{"compound": "Ag₃In₂I₅", "space_group": "C2/m, #12", "method": "r²SCAN", "volume [Å³/atom]": 33.4}
{"compound": "Sr3Al3Si2NbO14", "space_group": "P321", "method": "CHGNet 0.3.0+D3(BJ) (machine-learned potential)", "volume [Å³/atom]": 12.9}
{"compound": "Hf₂Mo₂C₃N", "space_group": "Pmmm, #47", "method": "MS-PBEl", "volume [Å³/atom]": 11.3}
{"compound": "In₅P₃S₃", "space_group": "Pmm2, #25", "method": "r2SCAN and r2SCAN+rVV10", "remark": "signs depend on the cell's orientation", "Pockels coefficient (r51) [pm/V]": -4.80, "Pockels coefficient (r13) [pm/V]": -2.66, "Pockels coefficient (r23) [pm/V]": 2.24, "Pockels coefficient (r42) [pm/V]": 2.20, "Pockels coefficient (r33) [pm/V]": -0.39}
{"compound": "Na₂TlPTe₄", "space_group": "I4̄2m, #121", "method": "GGA-PBEsol", "remark": "doubtful: it relaxed to a cell whose proportions differ from the given one's by over 8%", "volume [Å³/atom]": 32.8}
{"compound": "VCo2Pd", "space_group": "R-3m", "method": "r2SCAN + SOC", "orbital moments (spins along c, Co) [μB]": 0.060, "orbital moments (spins along c, Pd) [μB]": 0.011, "orbital moments (spins along a, Co) [μB]": 0.055}
{"compound": "C₁₂H₁₂CdCl₂N₄", "space_group": "P1̄, #2", "method": "r2SCAN+rVV10", "formation energy [eV/atom]": -0.18}
{"compound": "HfPd₆Al", "space_group": "P4/mmm, #123", "system": "Zr-for-Hf substitution (Zr_Hf), substituted fraction x = 1/4", "method": "GGA-PBEsol", "substitution energy [eV]": 0.13}